DFT results

r²SCAN predicts that galena (lead sulfide) (space group #225) has a theoretical electronic band gap of 0.70 eV. Experimentally, PbS (Fm-3m) has a band gap of 0.41 eV (cubic, 298 K).
r²SCAN predicts that SrCa$_{3}$Sn$_{2}$ (space group #224) has a theoretical E$_{g}$ (direct) of 0.75 eV.